- Y7GaS5 (space group No. 63): r²SCAN energy above the convex hull 3 meV atom⁻¹, cohesive energy E_c 5.46 eV/atom, density of states at the Fermi level 0.52 per eV per atom, band value of the electronic specific heat coefficient 16.0 mJ/(mol K²), ρ 4.80 g/cm3
- RbAg2ZnF8 (space group P-1): r²SCAN energy above the convex hull 75 meV atom⁻¹, cohesive energy E_c 3.11 eV/atom, density of states at the Fermi level 0.32 per eV per atom, band value of the electronic specific heat coefficient 9.0 mJ/(mol K²), ρ 4.53 g/cm3
- VAl10 (space group Fd-3m): r²SCAN energy above the convex hull 25 meV atom⁻¹, cohesive energy E_c 3.79 eV/atom, density of states at the Fermi level 0.40 per eV per atom, band value of the electronic specific heat coefficient 10.4 mJ/(mol K²), ρ 2.89 g/cm3 [lab value: Sommerfeld coefficient 19 mJ/(mol K²) (linear term fitted together with an Einstein term, below 5 K, low-temperature heat capacity), density 2.79 g/cm³ (pycnometric)]
- Sc2NBr2 (space group No. 164): r²SCAN+rVV10 energy above the convex hull 6 meV atom⁻¹, cohesive energy E_c 5.20 eV/atom, density of states at the Fermi level 0.33 per eV per atom, band value of the electronic specific heat coefficient 3.85 mJ/(mol K²), ρ 4.64 g/cm3
- Co4Ge (space group No. 87): PBEsol+DMFT γ 47.940 mJ/(mol K²)
- Cs4RbAg3F12 (space group I4/mmm): r²SCAN energy above the convex hull 13 meV atom⁻¹, cohesive energy E_c 3.33 eV/atom, density of states at the Fermi level 0.06 per eV per atom, band value of the electronic specific heat coefficient 2.6 mJ/(mol K²), ρ 5.09 g/cm3
- rhombohedral B13C2: r²SCAN S_vib(50 K) 0 J/(mol K), S_vib(100 K) 6 J/(mol K), S_vib(200 K) 38 J/(mol K), S_vib(298 K) 88 J/(mol K), S_vib(600 K) 255 J/(mol K), S_vib(1000 K) 418 J/(mol K)
- Ca5In2 (space group R-3m): r²SCAN energy above the convex hull 12 meV atom⁻¹, cohesive energy E_c 2.59 eV/atom, density of states at the Fermi level 0.15 per eV per atom, band value of the electronic specific heat coefficient 2.45 mJ/(mol K²), ρ 3.05 g/cm3
- CaMg5Cu2 (space group Immm): r²SCAN energy above the convex hull 64 meV atom⁻¹, cohesive energy E_c 2.35 eV/atom, density of states at the Fermi level 0.45 per eV per atom, band value of the electronic specific heat coefficient 8.48 mJ/(mol K²), ρ 2.78 g/cm3
- HfTaMo2 (space group No. 123): PBEsol+DMFT γ 13.076 mJ/(mol K²)
- amorphous Fe67B15Mo10Al8: r²SCAN (remark: a learned potential made the glass) phonon entropy S_ph (T = 300 K) 3.18 k_B per atom, zero-point energy (ZPE) 45.4 meV atom⁻¹
- TiMo2Si6 (space group No. 21): r²SCAN energy above the convex hull 26 meV atom⁻¹, cohesive energy E_c 5.35 eV/atom, density of states at the Fermi level 0.33 per eV per atom, band value of the electronic specific heat coefficient 7.11 mJ/(mol K²), ρ 5.58 g/cm3